Computed values

Formula, Symmetry, Functional, Remark, Enthalpy of mixing ΔH_mix from the Fm-3m end members InN and InAs [meV atom⁻¹]
tetragonal In2AsN, P4/mmm, optB88-vdW, doubtful: the cell and its end members may not have kept one structure, 416.5